First-principles data

Ba3PaV2O9 in Cm by r2SCAN+U => average Bader charge of Ba 1.58 e, average Bader charge of Pa 2.83 e, average Bader charge of V 2.08 e, average Bader charge of O -1.30 e